First-principles data

| Compound | Space group | Functional | Remark | Result |
|---|---|---|---|---|
| diamond cubic silicon | No. 227 | DFT-PBE | - | cell volume V 163.5 Å³; number of atoms in the cell 8 |
| trigonal Pd3TeS3Se2 | No. 156 | rev-vdW-DF2 | - | cell volume V (9 atoms) 171.8 Å³; volume per atom 19.08 Å³ |
| tetragonal Fe2Rh8PtAuGa4 | No. 139 | DFT-r2SCAN | doubtful: it relaxed to a cell whose proportions differ from the given one's by over 8% | cell volume V 448.3 Å³; number of formula units Z 2 |
| orthorhombic In2BiSe | No. 65 | PET-OMat-S (machine-learned potential) | - | cell volume V (8 atoms) 233.1 Å³ |
| monoclinic FePdSnPb3 | No. 5 | SevenNet-0 (machine-learned potential) | - | cell volume V (Z = 2) 275.4 Å³ |
| La4YLuO9 | Cm | DFT-PBEsol | - | cell volume V 448.8 Å³; number of formula units Z 2 |
| Ba3Y2P4 | I4/mmm | DFT-r2SCAN | - | cell volume V 533.9 Å³; number of formula units Z 2 |
| tetragonal CaCu2Ga2 | No. 129 | DFT-r2SCAN | - | cell volume V 174.1 Å³; number of atoms in the cell 10; volume per atom 17.41 Å³ |
| orthorhombic ZrRhPdAu | No. 47 | r2SCAN+SOC | - | cell volume V 64.98 Å³; number of atoms in the cell 4 |
| trigonal nickel oxide | No. 156 | rigid-ion Morse (force field) | - | cell volume V 118.8 Å³; number of atoms in the cell 10 |
| tetragonal Ti3CrN4 | No. 123 | DFT-r2SCAN | - | cell volume V 75.25 Å³; number of formula units Z 1 |
| rhombohedral Be2IrZnO6 | No. 148 | DFT-PBEsol | doubtful | cell volume V (hexagonal axes) 279.9 Å³; number of formula units Z 3; volume per atom 9.331 Å³ |
| Y4Se3SCl4 | Fmm2 | r2SCAN+D3(BJ) | - | cell volume V 1347 Å³; number of formula units Z 4 |
| tetragonal Zn3CoN | No. 123 | DFT-r2SCAN | - | cell volume V 62.23 Å³; number of atoms in the cell 5 |
| trigonal HfZrTaSe6 | No. 156 | r2SCAN+D3(BJ) | - | cell volume V (9 atoms) 217.2 Å³ |
| AuGa2 | Fm-3m | DFT-r2SCAN | - | cell volume V 226.9 Å³; number of atoms in the cell 12; volume per atom 18.91 Å³ |